Formula, Space group, System, Theory, Result
triclinic CeGe7O16, P1, -, DFT (r2SCAN), magnetic moment per atom 0.0 Bohr magnetons per atom
orthorhombic Y2Zn2Al intermetallic, Immm, -, DFT (r2SCAN), ε2 at 3 eV excluding the intraband (Drude) term 7.8; ε2 at 5 eV excluding the intraband (Drude) term 7.5
Pb deposited on GaSb (001), -, -, DFT (r2SCAN), specific interfacial energy 0.42 J m-2
rhombohedral palladium zirconium fluoride PdZrF6, R-3, at 3 GPa, PBEsol+SOC, calculated E_gap 0.0 eV
trigonal ScTiSbO6, P-31c, Sb monovacancy (V(Sb)), r2SCAN with HSE06 band edges, transition level ε(2-/3-) measured from the VBM 2.00 eV; transition level ε(2-/3-) measured down from the CBM 2.44 eV; transition level ε(3-/5-) measured from the VBM 2.21 eV; transition level ε(3-/5-) measured down from the CBM 2.22 eV
trigonal zinc indium antimonide Zn2InSb2, P-3m1, -, rMS-RPBEl, "near-Fermi-level density of states (DOS, window half-width ≈ 0.2 eV) 0.323 states/eV per atom"
orthorhombic CaYCuSe2S, Cmcm, -, r2SCAN with spin–orbit coupling, thermoelectric power of the undoped crystal parallel to the a axis at 600 K -551 μV K⁻¹; thermoelectric power of the undoped crystal parallel to the a axis at 900 K -401 μV K⁻¹; undoped b-axis Seebeck coefficient at 900 K -144 μV K⁻¹
FePt (101) with a Pd (111) overlayer, -, -, r2SCAN+rVV10, interface separation energy 4.25 J m-2; minimum interfacial distance 2.66 angstrom; contact potential difference (CPD) 0.606 eV
trigonal scandium titanium tin nitride ScTiSnN, P-3m1, -, DFT (r2SCAN), compression modulus 132 GPa
monoclinic calcium sulfide Ca6S5, C2/m, -, r2SCAN+rVV10, electron effective mass mn* (density of states) 1.4 m_e; conduction-band effective DOS at 300 K 4e+19 per cm³; gap to the next-higher conduction band 0.49 eV; effective mass of a hole (m*h) 4.0 m_e; density of states effective mass of holes 9.0 m_e; valence band effective density of states Nv at 300 K 6.7e+20 per cm³
orthorhombic La5GeBi2, Pbam, -, r2SCAN+rVV10, ΔHf -1.0 eV atom⁻¹
AgCdI3, C2/m, -, N12-SX, calculated smallest direct gap 2.525 eV
hexagonal indium chromium telluride InCr3Te3, P63/m, -, DFT (r2SCAN), electron effective mass mn* (density of states) 0.86 m_e; conduction-band effective DOS at 300 K 2e+19 per cm³; energy separation to the next conduction band of the same spin 0.00 eV; effective mass of a hole (m*h) 2.6 m_e; density of states effective mass of holes 6.0 m_e; valence band effective density of states Nv at 300 K 3.6e+20 per cm³
K3Ca2WO6, C2/m, -, r2SCAN+U, hole eff. mass (b direction) 36 m_e; mh at 5° to [100] 38 m_e
Pb2LiCuS2F2, P-4m2, "-3.6% biaxial strain in the (001) plane, other dimensions held", DFT (PBEsol), reciprocal of the direction-averaged inverse hole effective mass 0.843 m_e; E(ε) − E(0) 26.88 meV per atom; mean in-plane stress σ∥ (positive = tensile) -7.344 GPa
Cs2Se3 (110) with a PbS (111) overlayer, -, -, r2SCAN+rVV10, interface separation energy 0.368 J m-2; minimum interfacial distance 3.07 angstrom; interface dipole 0.528 eV